{"formula": "zinc-blende ZnSe", "sg": "F-43m", "xc": "PBE", "conventional cell volume [Å³]": 188.3, "number of atoms in the cell": 8, "volume per atom [Å³]": 23.54}